Calculations on SrAgTe2 in I4/mmm with r²SCAN+rVV10 yield a density of 6.49 g/cm³. Calculations on Tl4CePu3O12 in C2/m with r²SCAN+U yield an electrons per atom (filled shells, O 2p) of 4.6 and a band centre from the valence band top (filled shells, O 2p) of -2.35 eV. With PBEsol, we obtain for Ir5Si in Cmmm a density of 19.88 g/cm³, a mean distance to the nearest neighbour of 2.665 Å, a lattice constant a of 3.837 Å, a lattice constant b of 11.40 Å, a lattice constant c of 3.778 Å and a mean distance from the Ir site to its 12 nearest neighbours of 2.692 Å. With r2SCAN, we obtain for MgTi2V in P4/mmm a density of 3.99 g/cm³. With r²SCAN with HSE06's shift, we obtain for non-crystalline Si0.74B0.17Ge0.09O1.915 (remark: a learned potential made the glass) a computed Tauc gap of 6.123 eV and a refractive index at 633 nm of 1.474. With r2SCAN, we obtain for VSbO4(101) surface in I4_1md (top layer a half layer of O, then SbO2, from the bulk band edges) a surface ionization energy of 4.81 eV. With r²SCAN+rVV10, we obtain for IrV2Se6 in P-1 a net spin moment (with spin-orbit coupling) of 1.47 μB per formula unit. Calculations on AgCu2SbS4 in I-42m with r2SCAN yield a bulk modulus of 69 GPa. Calculations on Fe2ScF9 in P-3m1 with r²SCAN+U yield a largest spin moment within a sphere of 4.10 μB. With r2SCAN, we obtain for ScTiN in P-6m2 (in the ScZrN lattice) a lowest optical phonon at the zone centre (negative if imaginary) of 64.21 cm⁻¹. Calculations on W2MoTe2Se4 in P3m1 with r²SCAN+rVV10 yield an electrons per atom (filled shells, Te 5p) of 4.0, a band centre from the valence band top (filled shells, Te 5p) of -3.19 eV, an electrons per atom (filled shells, Se 4p) of 4.3 and a band centre from the valence band top (filled shells, Se 4p) of -3.93 eV. With r2SCAN, we obtain for TaPd5As in P4/mmm a mean Bader charge (Ta) of 1.62 e, a mean Bader charge (Pd) of -0.32 e and a mean Bader charge (As) of -0.01 e. With r2SCAN, we obtain for Sr8RhPt2 in C2/m a nearest neighbours (Sr–Rh) of 2.90 Å and a nearest neighbours (Sr–Pt) of 3.06 Å. Calculations on holes in ScOF in P21/c with r²SCAN with spin–orbit coupling yield a Seebeck coefficient at 300 K (doping 1e+18 per cm³) of 769 μV/K, a Seebeck coefficient at 300 K (doping 1e+19 per cm³) of 571 μV/K, a Seebeck coefficient at 300 K (doping 1e+20 per cm³) of 373 μV/K and a Seebeck coefficient at 300 K (doping 1e+21 per cm³) of 179 μV/K. With r2SCAN, we obtain for TmPdGa2(010) surface in Cmcm (top layer Pd, then 2 Ga) a surface energy of 1.28 J/m². With r²SCAN+rVV10, we obtain for Nb2Po4OCl10 in P-1 a quadrupole coupling size (O) of 0.604 MHz and a highest NQR line (O) of 0.178 MHz. Calculations on V3CrMn2 in P4/mmm with r2SCAN yield a mean interband ε2 from 800 to 2500 nm of 34. Calculations on Y2Ni2O7 in Imma with r2SCAN yield a volume of 10.7 Å³ per atom. With HSE06, we obtain for MnFe8Pd2Ni in Pmm2 (uniaxially strained by -1.2% along [001]) a density of states within about 0.4 eV of the Fermi level of 0.335 states/eV per atom, a spin polarisation near the Fermi level of -48.40 % and a largest spin moment on one atom of 3.651 μB. Calculations on Y2CoC in Immm with r²SCAN+rVV10 yield a width of hyperbolic range of 0.15 eV and a mean interband ε2 from 800 to 2500 nm of 23. Calculations on GeH3BCl5PPb in P2_1/m (P = 1 GPa) with r²SCAN+rVV10 yield a computed smallest direct gap of 1.200 eV. Calculations on Cs4VS4 in P42/nmc with r²SCAN+rVV10 yield a volume of 35.8 Å³ per atom. With HSE06, we obtain for KInW2O8 in P-3m1 a computed band gap of 6.28 eV. Calculations on CsYCdSe3 in Cmcm with PET-OMAD-S (machine-learned potential) yield a mean lattice thermal conductivity at 300 K of 0.937 W/(m K) and a mean lattice thermal conductivity at 300 K with a single isotope of each element of 0.947 W/(m K). With r2SCAN, we obtain for herderite (CaBe(PO4)F) (at a temperature of 300 K) a median free path (heat carriers) of 17 nm, a median speed (heat carriers) of 3.7 km/s and a median lifetime (heat carriers) of 4.5 ps. Calculations on CuMgMn3O8 in C2/m with r²SCAN+U yield a mean field temperature of 130 K and a Curie Weiss temperature of 104 K. Calculations on Y6SnTe3S2 in C2/m with r²SCAN+rVV10 yield a mean interband ε2 from 800 to 2500 nm of 11. With r2SCAN, we obtain for Nb5Fe in Cmmm a net magnetic moment of 0.00 μB per atom. With r2SCAN, we obtain for Y2GaVO6 in P2_1/c a volume of 11.1 Å³ per atom. Calculations on beta-KFeSiO4 with r²SCAN+U yield a density of 2.89 g/cm³ and an energy above competing phases of -11 meV/atom. Calculations on Ag2ZnGeTe4 in I-42m with r²SCAN+rVV10 yield an interband ε2 (3 eV) of 7.7 and an interband ε2 (5 eV) of 9.3. With r²SCAN with spin–orbit coupling, we obtain for VCr14Mn in Cmmm a magnetic anisotropy constant of 0.010 MJ/m³ and a magnetic anisotropy energy of 0.0008 meV per magnetic atom.